First-principles data

intermetallic EuCo5 (P6/mmm); r²SCAN; total DOS at the Fermi energy 0.88 per eV per atom
In7Si (indium silicide) (P21/m); r²SCAN; total DOS at the Fermi energy 0.35 per eV per atom